First-principles data

HoCuS2 (Pnma), interstitial Cu, in the growth that favours it most / r2SCAN with HSE06 band edges (remark: further charges may be stable) / defect formation energy ΔHD,q (q = +1, EF = EV) -0.65 eV / defect formation energy ΔHD,q (q = -1, EF = EV) 4.59 eV